When K6Mg2O5 (C2/m) is calculated with r²SCAN, the cell volume (Z = 2) is 524.9 Å³ and the volume per atom is 20.19 Å³.

We ran r²SCAN on monoclinic Li4Sr2CaGe2N6 (Cm) and found that its cell volume is 383.4 Å³ and its number of atoms in the cell is 30.

We ran GGA-PBEsol on rhombohedral Al2NP (R3m) and found that its cell volume (hexagonal axes, 12 atoms) is 179.3 Å³.

We ran HSE on monoclinic Ba2CaB2S6 (C2/m) and found that its cell volume (22 atoms) is 533.6 Å³.

We ran MACE-MPA-0 (machine-learned potential) on La3YO6 (P3m1) and found that its cell volume (10 atoms) is 158.8 Å³ and its volume per atom is 15.88 Å³.

We ran PET-OMat-S (machine-learned potential) on tetragonal Ti2PtAl (I4/mmm) and found that its cell volume (Z = 2) is 125.8 Å³ and its volume per atom is 15.73 Å³.

We ran MACE-MPA-0+D3(BJ) (machine-learned potential) on monoclinic Nb2O5 (P2/m) (remark: doubtful) and found that its cell volume is 100.2 Å³ and its number of atoms in the cell is 7.

We ran vdW-DF-C09 on tetragonal InSb (P4/mmm) and found that its cell volume is 57.77 Å³ and its number of atoms in the cell is 2.

We ran BEEF-vdW on RhCuSn3 (I4mm) and found that its cell volume is 211.2 Å³ and its number of formula units Z is 2.

We ran r²SCAN on tetragonal Cu2ZrO5 (I4/mcm) and found that its cell volume (Z = 4) is 331.2 Å³.

When trigonal BaHfP2O8 (P-3m1) is calculated with r²SCAN, the cell volume is 178.7 Å³, the number of atoms in the cell is 12 and the volume per atom is 14.89 Å³.

When monoclinic La4Sn2P (C2/m) is calculated with r²SCAN, the cell volume is 446.6 Å³, the number of atoms in the cell is 14 and the volume per atom is 31.90 Å³.